TiTa3N4 [Pm-3m] | DFT-r2SCAN | shear modulus: 144 GPa | Young's modulus: 380 GPa | Poisson ratio: 0.31 | density: 12.9 g/cm³ | hydrostatic bulk modulus: 342 GPa | universal anisotropy index: 2.0
GaMn8V3 [No. 156] | DFT-r2SCAN | shear modulus: 65.7 GPa | Young's modulus: 152 GPa | Poisson ratio: 0.16 | density: 6.91 g/cm³ | hydrostatic bulk modulus: 72.4 GPa | universal anisotropy index: 0.31